{"formula": "rhombohedral Zr2ZnAl3", "sg": "R-3m, #166", "xc": "RPBE", "remark": "−0.61 eV on another face", "adsorption energy of O less that of CO by RPBE [eV]": -0.16}